DFT results

When La3Cu4Sb4O2 [I4/mmm] is calculated with r²SCAN, the energy above hull is 36 meV/atom, the cohesive energy is 4.69 eV/atom, the states at Fermi level is 0.24 per eV per atom, the unenhanced Sommerfeld coefficient is 7.3 mJ/(mol K²), the density is 7.27 g/cm³ and the formation energy with spin-orbit coupling is -1.364 eV/atom. When Sc2MnInC [P4/mmm] is calculated with r²SCAN, the energy above hull is 0.0 meV/atom, the cohesive energy is 4.86 eV/atom, the states at Fermi level is 0.34 per eV per atom, the unenhanced Sommerfeld coefficient is 4.05 mJ/(mol K²) and the density is 5.34 g/cm³. We ran r²SCAN, harmonic on Ti3Cu2 [P4/nmm] and found that its ratio of the lowest phonon gap's upper edge to its lower (1 if there is no gap) by r2SCAN is 1, its zero-point energy by r2SCAN is 35.4 meV per atom and its vibrational entropy at 298 K by r2SCAN is 151.0 J/(mol K). When TiCrSbO6 [P2/c, monoclinic] is calculated with a learned potential, harmonic, on a structure that the potential relaxed and DFT didn't, the ratio of the lowest phonon gap's upper edge to its lower (1 if there is no gap) by a learned potential is 1, the zero-point energy by a learned potential is 79.3 meV per atom and the vibrational entropy at 298 K by a learned potential is 128.7 J/(mol K). When Au2Pb co-doped with Ag (3 of 16 Au sites) and Bi (2 of 8 Pb sites) is calculated with r²SCAN, the volume change on forming from the elements is -4.02 %, the heat of formation is -0.0442 eV/atom and the energy above competing phases is 0.0022 eV/atom. We ran r²SCAN+rVV10 on Tl2PaI2Cl4 [C2/m] and found that its isochoric heat capacity (50 K) is 138.6 J/(mol K), its isochoric heat capacity (100 K) is 184.5 J/(mol K), its isochoric heat capacity (200 K) is 210.6 J/(mol K), its isochoric heat capacity (298 K) is 217.8 J/(mol K), its isochoric heat capacity (600 K) is 223.2 J/(mol K) and its isochoric heat capacity (1000 K) is 224.1 J/(mol K). We ran r²SCAN on ordered SrMg0.5Zn1.5 [Fmmm, orthorhombic] and found that its energy above hull is 58 meV/atom, its cohesive energy is 1.77 eV/atom, its states at Fermi level is 0.74 per eV per atom, its unenhanced Sommerfeld coefficient is 5.25 mJ/(mol K²) and its density is 4.04 g/cm³. When BiGa3B4O12 [R32, rhombohedral] is calculated with r²SCAN, the vibrational entropy (50 K) is 16 J/(mol K), the vibrational entropy (100 K) is 66 J/(mol K), the vibrational entropy (200 K) is 188 J/(mol K), the vibrational entropy (298 K) is 300 J/(mol K), the vibrational entropy (600 K) is 560 J/(mol K) and the vibrational entropy (1000 K) is 788 J/(mol K).